DFT results

Formula	Space group	System	Theory	Result
orthorhombic Ba2LaInTe5	Cmc21, No. 36	-	r²SCAN+rVV10	bulk modulus 32 GPa
Sc2V4Ga3C3	C2/c	-	r²SCAN	Sc-site Vzz 1.63 ×10²¹ V/m²; EFG asymmetry parameter η at the Sc site 0.62; absolute value of eQV_zz/h at the scandium nucleus 8.70 MHz; highest NQR transition frequency for Sc 1.79 MHz
LaScxIn1−xO3 (x = 0.5)/LaInO3 heterostructure, strained to LaSc0.5In0.5O3 (001)	-	-	a dielectric-dependent hybrid with spin–orbit coupling	band offset VBM(first layer) − VBM(second layer) -0.072 eV; computed band gap of the first layer 6.361 eV; computed band gap of the second layer 4.839 eV
orthorhombic MnCo3Zn2	Cmmm, No. 65	-	r²SCAN	magnetization 1.22 T; spin polarization at the Fermi level -45 %
tetragonal CsAcNb2O7	P4/mmm, No. 123	-	r²SCAN	E above hull 0.0 meV per atom; E_coh per atom 6.48 eV per atom; mass density 6.20 g/cc; formation enthalpy with spin-orbit coupling -3.114 eV per atom
tetragonal Ba2MgPd4Bi3	P-4m2, No. 115	-	r²SCAN+rVV10	real part ε1 of the complex permittivity for 633 nm light -4.3; imaginary part of the dielectric function at 633 nm 10
NiRh4Bi5	P4/mmm	-	r²SCAN+rVV10	heat of formation 0.06 eV per atom
Ba3Se4I2	C2/c	(110) surface, ending in Ba over Se and I and, on the other side, ending in BaI over Se	r²SCAN+rVV10	avg. surface energy γs 0.53 J/m²; energy of occupied surface states above the valence band maximum 0.15 eV; mean surface stress (fxx + fyy)/2 (tension positive) 0.0 N/m